Simulation summary

| formula | symmetry | method | result |
|---|---|---|---|
| Ag3Sn5 | No. 47 | GGA-PBEsol | volume of the conventional unit cell (Z = 1) 179.8 Å³ |
| ordered Hg0.2Zn0.8S0.4Se0.6 | No. 160 | r²SCAN | volume of the conventional unit cell (hexagonal axes) 680.9 Å³; number of atoms in the cell 30; volume per atom 22.70 Å³ |
| HfO8Zr3 | No. 12 | GGA-PBEsol | volume of the conventional unit cell 304.9 Å³; number of formula units Z 2; volume per atom 12.70 Å³ |
| Na2MgMnO4 | P2/m | r2SCAN+U | volume of the conventional unit cell (8 atoms) 80.80 Å³ |
| As3Hf3NP2Zr3 | No. 8 | GGA-PBEsol | volume of the conventional unit cell 418.9 Å³; number of formula units Z 2 |
| Al2LaO6Sc | No. 121 | GGA-PBE | volume of the conventional unit cell 208.5 Å³; number of atoms in the cell 20 |
| Al4Ru3 | No. 166 | MS-PBEl | volume of the conventional unit cell (hexagonal axes, 21 atoms) 311.4 Å³ |
| Ba6Pt2S | R-3 | r²SCAN | volume of the conventional unit cell (hexagonal axes) 1258 Å³; number of atoms in the cell 27 |
| Cs2AsBr5 | I4mm | GGA-PBEsol | volume of the conventional unit cell (Z = 2) 613.7 Å³; volume per atom 38.36 Å³ |
| C6H8FNSe2 | No. 76 | rVV10 | volume of the conventional unit cell 743.9 Å³; number of formula units Z 4 |
| H3NbSe6Ta2 | No. 8 | r2SCAN+D3(BJ) | volume of the conventional unit cell 403.8 Å³; number of atoms in the cell 24 |
| C4LuNdNi2 | No. 38 | r²SCAN | volume of the conventional unit cell (Z = 2) 197.1 Å³ |
| PtCdIn8 | C222 | GGA-PBEsol | volume of the conventional unit cell (Z = 2) 491.4 Å³ |
| Pb4SnTe5 | No. 139 | PET-MAD-S 1.6 (machine-learned potential) | volume of the conventional unit cell 692.4 Å³; number of formula units Z 2 |
| AlGaO3 | No. 31 | SevenNet-0 (machine-learned potential) | volume of the conventional unit cell 145.6 Å³; number of atoms in the cell 10 |
| MoNi2 | No. 191 | r2SCAN+rVV10 | volume of the conventional unit cell (Z = 1) 35.65 Å³ |
| ordered CuAl0.5Ga0.5O2 | No. 164 | GGA-PBE | volume of the conventional unit cell 86.73 Å³; number of atoms in the cell 8; volume per atom 10.84 Å³ |
| AgInSe2 | No. 140 | CHGNet 0.3.0 (machine-learned potential) | volume of the conventional unit cell (16 atoms) 388.3 Å³ |
| Ba2BrF2I | No. 99 | SevenNet-l3i5 (machine-learned potential) | volume of the conventional unit cell 173.5 Å³; number of formula units Z 1 |
| CdHg2S3 | No. 119 | GGA-PBEsol | volume of the conventional unit cell 303.4 Å³; number of formula units Z 2 |
| Li3AsO4 | I4/mmm | GGA-PBEsol | volume of the conventional unit cell (Z = 2) 133.3 Å³ |
| BaLaPd4 | No. 216 | r²SCAN | volume of the conventional unit cell (Z = 4) 494.4 Å³ |
| NiP2Ta | No. 62 | r²SCAN | volume of the conventional unit cell (Z = 4) 223.7 Å³ |
| CoFeN | No. 99 | r²SCAN | volume of the conventional unit cell (Z = 1) 29.52 Å³ |